DFT results

hcp Zn (P63/mmc)
functional: r²SCAN
ρ: 7.57 g/cm3
E_hull (compound itself excluded from the hull): 0 meV per atom
E_coh: 1.47 eV atom⁻¹
density of states at the Fermi level: 0.18 per eV per atom
observed: density 7.13 g/cm³ (distorted hcp), cohesive energy 1.35 eV per atom (hcp, 0 K)

La2Y3Au4 (P21/c)
functional: r²SCAN
N(E_F): 1.01 per eV per atom

iron oxide (Fe13O15) (P-1)
functional: r2SCAN+U
stiffness coefficient c44: 62.7 GPa
stiffness coefficient c55: 71.4 GPa
stiffness coefficient c66: 66.3 GPa
stiffness coefficient c14: 3.1 GPa
stiffness coefficient c15: -8.9 GPa
stiffness coefficient c16: 4.6 GPa

silicon tetrafluoride (C2/c), using the GeF4 cell parameters
functional: r2SCAN+D3(BJ)
CBM effective mass: 0.63 m_0

sodium orthoplumbate (P-1), substitutional Al on the Pb site
functional: r2SCAN with HSE06 band edges
unpaired-electron count n_unp at a net charge of +1: 2
unpaired-electron count n_unp at a net charge of 0: 1
unpaired-electron count n_unp at a net charge of -1: 0.00

2H-tungsten diselenide, P–vacancy defect pair (P_Se–Va_W)
functional: r²SCAN
remark: P_Se–v_W(0) can rearrange into a lower defect; P_Se–v_W can rearrange into a lower defect
E_bind ((P_Se-Va_W)^{0} formed from P_Se^{0} + Va_W^{0}, positive if bound): 0.53 eV

lithium beryllium sulfide (Li2Be2S3) (C2/c)
functional: r²SCAN
Bader volume averaged over Li sites: 3.6 Å³
Bader volume averaged over Be sites: 2.0 Å³
Bader volume averaged over S sites: 30.8 Å³

intermetallic Mg2IrPt (Fm-3m)
functional: r²SCAN
shortest Mg–Ir bond length: 2.69 Å
shortest Mg–Pt bond length: 2.69 Å

InxGa1−xAs (x = 0.625)–InxAl1−xP (x = 0.75) heterointerface, strained to InP (001)
functional: HSE06 + spin-orbit coupling
CBM of In0.75Al0.25P relative to In0.625Ga0.375As: 0.707 eV
VBM of In0.625Ga0.375As relative to In0.75Al0.25P: 0.516 eV
theoretical E_g(In0.625Ga0.375As): 0.536 eV
theoretical E_g(In0.75Al0.25P): 1.76 eV

MoSn2 (I4/mcm)
functional: GGA-PBEsol
density of states N(E) averaged over approximately E_F ± 0.4 eV: 0.492 states/eV per atom
isotropic shear modulus μ (Hill approximation): 83.45 GPa
Hill-averaged Young's modulus: 206.4 GPa
C11: 240.9 GPa
C12: 61.40 GPa
C13: 78.30 GPa

GaAlIn3P2As3 (Pm)
functional: GGA-PBEsol
remark: doubtful: the gap is so narrow that the bands may be inverted
CBM effective mass: 0.03 m_0

strontium indium iridium oxide (Sr2InIrO6) (P2_1/c), (0 1 1) slab, terminated by 2 In over O, from the bulk band edges
functional: HSE
surface electron affinity: 3.94 eV

Ti7ScNiLu15O40 (P1)
functional: r²SCAN
net spin moment: 0.00 Bohr magnetons per atom

titanium niobium nitride (TiNb5N6) (P-62m)
functional: GGA-PBEsol
C33: 664.0 GPa
C44: 190.8 GPa
Poisson's ratio (Hill): 0.250
polycrystalline longitudinal sound velocity: 8.623 km/s
speed of sound (shear waves, polycrystal): 4.979 km/s
Debye temperature from elastic wave velocities: 757.5 K

C10H19N2O5P (P-1)
functional: r2SCAN+rVV10
volume: 8.2 A^3/atom

Zr3Sn (Cmcm)
functional: r²SCAN
lightness in the CIE L*a*b* color space: 78
colour parameter a*: 0.00
CIE b*: 3
chroma in the CIE L*a*b* colour space: 3

C17H15N3 (P-1)
functional: r2SCAN+rVV10
electron occupation of the 2p subshell per carbon atom: 2.8
centroid of the occupied C 2p PDOS (E_VBM = 0): -5.18 eV
electron occupation of the 1s subshell per hydrogen atom: 0.7
centroid of the occupied H 1s PDOS (E_VBM = 0): -5.50 eV
electron occupation of the 2p subshell per nitrogen atom: 3.4
centroid of the occupied N 2p PDOS (E_VBM = 0): -4.44 eV

cubic hafnium pyrovanadate (Pa-3), holes
functional: r2SCAN + spin-orbit coupling
remark: The holes are so heavy that they may hop rather than move in bands, which the calculation assumes
thermopower S with 1e+18 carriers/cm³ at 600 K: 810 μV/K
thermopower S with 1e+19 carriers/cm³ at 600 K: 612 μV/K
thermopower S with 1e+20 carriers/cm³ at 600 K: 413 μV/K
thermopower S with 1e+21 carriers/cm³ at 600 K: 211 μV/K

P4ON6 (Pnnm)
functional: r2SCAN + spin-orbit coupling
spin splitting of the valence band: 0.00 meV
linear spin-splitting coefficient for holes: 0.00 eV Å
SOC-induced conduction-band spin splitting: 0.00 meV
SOC-induced spin-splitting parameter α (conduction band): 0.00 eV Å

lanthanum zinc germanide (La2Zn3Ge) (Pmm2)
functional: r²SCAN
bulk resistivity times mean free path along the axis where the product is largest: 28.3 ×10⁻¹⁶ Ω m²
current spin polarization: 5 %

NiS3O9 (Cc)
functional: HSE
theoretical minimum vertical gap between the valence and conduction bands: 3.66 eV

Hg2Pt3SnS6 (P-3m1)
functional: r²SCAN
volume: 20.6 A^3/atom

intermetallic Zr4AlIn (Cm)
functional: DFT-LDA
density of states N(E) averaged over approximately E_F ± 0.4 eV: 0.992 states/eV per atom

yttrium copper telluride (YCu2Te3) (C2/m), (2 0 -1) slab
functional: RPBE
remark: relaxed again to a volume 10% larger than its try's
RPBE adsorption energy of H: 0.35 eV
ΔE_OH* (RPBE): -0.14 eV
difference in adsorption energy (H minus OH) calculated with the RPBE functional: 0.49 eV